According to TM, tetragonal Al₂AsSb (P4/mmm) has a cell volume V of 81.57 Å³, a number of formula units Z of 1 and a volume per atom of 20.39 Å³.
At the DFT (PBEsol) level, CdHgS2 (Cmmm) shows a cell volume V of 423.6 Å³ and a number of formula units Z of 4.
According to DFT (r2SCAN), triclinic Lu₈O₁₁ (P1̄) has a cell volume V (38 atoms) of 555.9 Å³.
According to rSCAN, cubic B₆Y (Pm3̄m) has a cell volume V (7 atoms) of 67.96 Å³ and a volume per atom of 9.709 Å³.
At the DFT (LDA) level, trigonal AlAs₃GaIn (P3m1) shows a cell volume V of 143.5 Å³, a number of atoms in the cell of 6 and a volume per atom of 23.91 Å³.
At the DFT (r2SCAN) level, Li2YSbS4 (C2) shows a cell volume V (Z = 2) of 331.2 Å³ and a volume per atom of 20.70 Å³.
According to DFT (r2SCAN), monoclinic CSi₂Ti₂V₂ (Cm) has a cell volume V of 186.0 Å³, a number of atoms in the cell of 14 and a volume per atom of 13.28 Å³.
At the DFT (r2SCAN) level, FeAlSn (I4mm) shows a cell volume V (6 atoms) of 94.38 Å³ and a volume per atom of 15.73 Å³.
At the DFT (PBEsol) level, YHg2 (P6/mmm) shows a cell volume V (Z = 1) of 69.30 Å³.
At the r²SCAN+D4 level, trigonal MoSbTe₂ (P3̄m1) shows a cell volume V of 220.8 Å³ and a number of atoms in the cell of 8.
According to hybrid DFT (HSE06), CaPdAl6 (P4/mmm) has a cell volume V of 154.6 Å³, a number of atoms in the cell of 8 and a volume per atom of 19.32 Å³.
According to DFT (PBEsol), Na4HgP2 (R-3m) has a cell volume V (hexagonal axes, Z = 3) of 544.9 Å³.